We ran LDA on CaH2 (space group Fm-3m) (started as Pbcn) and found that its energy difference ΔE vs. the rutile-type polymorph is -124.0 meV per atom.

When monoclinic Ba3MnMo2O9 (space group C2) is calculated with r²SCAN+U, the mean Mn spin magnetic moment including the spin polarization it induces is 5 μ_B and the mean Mo spin magnetic moment including the spin polarization it induces is 1 μ_B.

When CaNiFeO(PO4)2 (space group Pnma) is calculated with r²SCAN+U, the c-axis electron effective mass is 2.1 m0, the electron effective mass m_e* along the b direction is 3.0 m0 and the m_e*[100] is 26 m0.

When the (100) surface of monoclinic WSi2O6 (space group C2/c) (top layer O, then W, from the bulk band edges) is calculated with r²SCAN+U, the E_vac − E_CBM is 3.7 eV.